Computed values

BaAlCuS3 (Cmcm, No. 63) / WC / volume of the unit cell (24 atoms): 472.3 Å³
Na5Al3F14 (P4/mnc) / HSEsol / volume of the unit cell: 499.4 Å³ / number of atoms in the cell: 44
Mg3Zn16AlO(OH)20F19 (P1, No. 1) / r2SCAN meta-GGA / volume of the unit cell (80 atoms): 705.6 Å³
Ag2InAlSe4 (I-4) / PET-OMat-S (machine-learned potential) / volume of the unit cell (16 atoms): 433.7 Å³ / volume per atom: 27.10 Å³
Ca2MgC6 (Cmce, No. 64) / r2SCAN meta-GGA / volume of the unit cell (Z = 4): 530.6 Å³
TaNb2V3Mn6 (Cmmm, No. 65) / SG4 / volume of the unit cell: 305.4 Å³ / number of formula units Z: 2 / volume per atom: 12.72 Å³
ScHfPt6 (Fm-3m) / r2SCAN meta-GGA / volume of the unit cell (32 atoms): 508.8 Å³ / volume per atom: 15.90 Å³
ScAu2Zn2 (P21/m) / r2SCAN meta-GGA / volume of the unit cell (Z = 2): 167.2 Å³
Sc3Al8Si (P4/mmm, No. 123) / GGA-PBE / volume of the unit cell: 204.4 Å³ / number of formula units Z: 1
TiW7 (P2/m) / SevenNet-0 (machine-learned potential) / volume of the unit cell (8 atoms): 129.7 Å³
Be3MnTe4 (I-42m, No. 121) / r²SCAN+rVV10 / volume of the unit cell: 391.4 Å³ / number of formula units Z: 2
Cs2SnHgBr6 (R-3, No. 148) / GGA-PBEsol / volume of the unit cell (hexagonal axes, Z = 3): 1072 Å³ / volume per atom: 35.72 Å³